{"compound": "rhombohedral NaHoSe2", "space_group": "#166", "system": "at T = 300 K", "method": "r²SCAN+rVV10", "median phonon mean free path for heat conduction [nm]": 19, "v_median of heat-carrying phonons [km/s]": 1.7, "median relaxation time of heat-carrying phonons [ps]": 12}
{"compound": "monoclinic strontium metaniobate", "system": "at T = 600 K", "method": "DFT-r2SCAN", "median phonon mean free path for heat conduction [nm]": 9.6, "v_median of heat-carrying phonons [km/s]": 3.0, "median relaxation time of heat-carrying phonons [ps]": 3.0}
{"compound": "monoclinic CoMnSc2O6", "space_group": "#14", "system": "at T = 600 K", "method": "r²SCAN+U", "median phonon mean free path for heat conduction [nm]": 6.3, "v_median of heat-carrying phonons [km/s]": 3.7, "median relaxation time of heat-carrying phonons [ps]": 1.5}
{"compound": "CuScZrS4", "space_group": "Imma", "system": "at 300 K", "method": "DFT-r2SCAN", "median phonon mean free path for heat conduction [nm]": 110, "v_median of heat-carrying phonons [km/s]": 2.9, "median relaxation time of heat-carrying phonons [ps]": 28}
{"compound": "InTe2Se", "space_group": "P21/m", "system": "at 300 K", "method": "r²SCAN+rVV10", "median phonon mean free path for heat conduction [nm]": 6.3, "v_median of heat-carrying phonons [km/s]": 1.5, "median relaxation time of heat-carrying phonons [ps]": 3.7}
{"compound": "CaAl2SiO6", "space_group": "Cc", "system": "at 600 K", "method": "DFT-r2SCAN", "median phonon mean free path for heat conduction [nm]": 16, "v_median of heat-carrying phonons [km/s]": 4.7, "median relaxation time of heat-carrying phonons [ps]": 3.0}
{"compound": "monoclinic Ba3Sb2S7", "space_group": "#15", "system": "at T = 600 K", "method": "r²SCAN+rVV10", "median phonon mean free path for heat conduction [nm]": 19, "v_median of heat-carrying phonons [km/s]": 1.9, "median relaxation time of heat-carrying phonons [ps]": 7.5}
{"compound": "ZnBeTe2", "space_group": "Pmn21", "system": "at 600 K", "method": "r²SCAN+rVV10", "median phonon mean free path for heat conduction [nm]": 130, "v_median of heat-carrying phonons [km/s]": 2.2, "median relaxation time of heat-carrying phonons [ps]": 53}
{"compound": "monoclinic Ca6Te5", "space_group": "#12", "system": "at T = 600 K", "method": "r²SCAN+rVV10", "median phonon mean free path for heat conduction [nm]": 24, "v_median of heat-carrying phonons [km/s]": 2.0, "median relaxation time of heat-carrying phonons [ps]": 10}
{"compound": "orthorhombic nickel(II) sulfate", "space_group": "#31", "system": "at T = 300 K", "method": "r²SCAN+U", "median phonon mean free path for heat conduction [nm]": 28, "v_median of heat-carrying phonons [km/s]": 3.4, "median relaxation time of heat-carrying phonons [ps]": 7.6}
{"compound": "tetragonal zirconium tetrafluoride", "space_group": "#84", "system": "at T = 300 K", "method": "DFT-r2SCAN", "median phonon mean free path for heat conduction [nm]": 22, "v_median of heat-carrying phonons [km/s]": 3.8, "median relaxation time of heat-carrying phonons [ps]": 4.9}
{"compound": "wurtzite boron nitride", "system": "at T = 600 K", "method": "DFT-r2SCAN", "median phonon mean free path for heat conduction [nm]": 57, "v_median of heat-carrying phonons [km/s]": 8.7, "median relaxation time of heat-carrying phonons [ps]": 6.0}
{"compound": "orthorhombic calcium zirconate", "space_group": "#63", "system": "at T = 300 K", "method": "DFT-r2SCAN", "median phonon mean free path for heat conduction [nm]": 13, "v_median of heat-carrying phonons [km/s]": 3.9, "median relaxation time of heat-carrying phonons [ps]": 3.0}
{"compound": "Dy2CdTe4", "space_group": "Fd-3m", "system": "at 300 K", "method": "r²SCAN+rVV10", "median phonon mean free path for heat conduction [nm]": 97, "v_median of heat-carrying phonons [km/s]": 1.4, "median relaxation time of heat-carrying phonons [ps]": 61}
{"compound": "monoclinic Sb3O4F", "space_group": "#14", "system": "at T = 300 K", "method": "DFT-r2SCAN", "median phonon mean free path for heat conduction [nm]": 20, "v_median of heat-carrying phonons [km/s]": 1.5, "median relaxation time of heat-carrying phonons [ps]": 12}
{"compound": "orthorhombic perovskite SmRhO3", "system": "at T = 300 K", "method": "DFT-r2SCAN", "median phonon mean free path for heat conduction [nm]": 33, "v_median of heat-carrying phonons [km/s]": 2.7, "median relaxation time of heat-carrying phonons [ps]": 10}
{"compound": "orthorhombic Sr2ScGaS5", "space_group": "#36", "system": "at T = 300 K", "method": "DFT-r2SCAN", "median phonon mean free path for heat conduction [nm]": 22, "v_median of heat-carrying phonons [km/s]": 2.5, "median relaxation time of heat-carrying phonons [ps]": 9.0}
{"compound": "brownmillerite Ca2MnGaO5", "space_group": "#62", "system": "at T = 300 K", "method": "r²SCAN+U", "median phonon mean free path for heat conduction [nm]": 21, "v_median of heat-carrying phonons [km/s]": 3.4, "median relaxation time of heat-carrying phonons [ps]": 5.7}
{"compound": "rhombohedral La6UO12", "space_group": "#148", "system": "at T = 600 K", "method": "DFT-r2SCAN", "median phonon mean free path for heat conduction [nm]": 20, "v_median of heat-carrying phonons [km/s]": 2.7, "median relaxation time of heat-carrying phonons [ps]": 7.2}
{"compound": "monoclinic magnesium germanium nitride", "space_group": "#8", "system": "at T = 600 K", "method": "DFT-r2SCAN", "median phonon mean free path for heat conduction [nm]": 56, "v_median of heat-carrying phonons [km/s]": 4.4, "median relaxation time of heat-carrying phonons [ps]": 13}
{"compound": "rhombohedral TbH2Br", "space_group": "#166", "system": "at T = 600 K", "method": "r²SCAN+rVV10", "median phonon mean free path for heat conduction [nm]": 13, "v_median of heat-carrying phonons [km/s]": 2.3, "median relaxation time of heat-carrying phonons [ps]": 5.3}
{"compound": "cubic AgFeCr4Se8", "space_group": "#216", "system": "at T = 600 K", "method": "DFT-r2SCAN", "median phonon mean free path for heat conduction [nm]": 61, "v_median of heat-carrying phonons [km/s]": 2.1, "median relaxation time of heat-carrying phonons [ps]": 20}
{"compound": "Zn3Al2Se6", "space_group": "R3", "system": "at 600 K", "method": "DFT-r2SCAN", "median phonon mean free path for heat conduction [nm]": 63, "v_median of heat-carrying phonons [km/s]": 2.2, "median relaxation time of heat-carrying phonons [ps]": 26}
{"compound": "hexagonal YNb3S6", "space_group": "#193", "system": "at T = 600 K", "method": "DFT-r2SCAN", "median phonon mean free path for heat conduction [nm]": 28, "v_median of heat-carrying phonons [km/s]": 3.3, "median relaxation time of heat-carrying phonons [ps]": 8.4}
{"compound": "trigonal BaMg5Bi4", "space_group": "#164", "system": "at T = 300 K", "method": "r²SCAN+rVV10", "median phonon mean free path for heat conduction [nm]": 8.7, "v_median of heat-carrying phonons [km/s]": 1.4, "median relaxation time of heat-carrying phonons [ps]": 6.6}
{"compound": "Li2SrGeS4", "space_group": "I-42m", "system": "at 600 K", "method": "DFT-r2SCAN", "median phonon mean free path for heat conduction [nm]": 9.4, "v_median of heat-carrying phonons [km/s]": 2.6, "median relaxation time of heat-carrying phonons [ps]": 3.6}
{"compound": "rhombohedral MnAl2TiO6", "space_group": "#146", "system": "at T = 600 K", "method": "r²SCAN+U", "median phonon mean free path for heat conduction [nm]": 24, "v_median of heat-carrying phonons [km/s]": 4.6, "median relaxation time of heat-carrying phonons [ps]": 4.2}
{"compound": "orthorhombic AlAsTe", "space_group": "#29", "system": "at T = 600 K", "method": "DFT-r2SCAN", "median phonon mean free path for heat conduction [nm]": 18, "v_median of heat-carrying phonons [km/s]": 2.4, "median relaxation time of heat-carrying phonons [ps]": 8.1}
{"compound": "orthorhombic CsHoZnTe3", "space_group": "#63", "system": "at T = 300 K", "method": "r²SCAN+rVV10", "median phonon mean free path for heat conduction [nm]": 16, "v_median of heat-carrying phonons [km/s]": 1.3, "median relaxation time of heat-carrying phonons [ps]": 12}
{"compound": "trigonal WMoSeS3", "space_group": "#156", "system": "at T = 600 K", "method": "r²SCAN+rVV10", "median phonon mean free path for heat conduction [nm]": 110, "v_median of heat-carrying phonons [km/s]": 3.0, "median relaxation time of heat-carrying phonons [ps]": 26}
{"compound": "ThGeO4", "space_group": "I41/a", "system": "at 300 K", "method": "DFT-r2SCAN", "median phonon mean free path for heat conduction [nm]": 64, "v_median of heat-carrying phonons [km/s]": 2.8, "median relaxation time of heat-carrying phonons [ps]": 22}
{"compound": "alpha-tungsten carbide", "system": "at T = 600 K", "method": "DFT-r2SCAN", "median phonon mean free path for heat conduction [nm]": 240, "v_median of heat-carrying phonons [km/s]": 3.1, "median relaxation time of heat-carrying phonons [ps]": 61}